Simulation summary

crystal & space group & method & result \\
\hline
tetragonal Cs$_{2}$MgH$_{4}$ & I4/mmm, no. 139 & DFT-r2SCAN & cell volume 273.5 Å³; number of formula units Z 2 \\
Rb2TiI4Cl2 & I4/mmm & DFT-r2SCAN & cell volume 682.2 Å³; number of formula units Z 2 \\
hexagonal IrCu$_{3}$H$_{6}$ & P6$_{3}$22, no. 182 & DFT-r2SCAN & cell volume (Z = 2) 193.4 Å³; volume per atom 9.670 Å³ \\
monoclinic Mg$_{3}$Hg$_{3}$S$_{4}$Se$_{2}$ & Cm, no. 8 & WC & cell volume 484.0 Å³; number of formula units Z 2; volume per atom 20.17 Å³ \\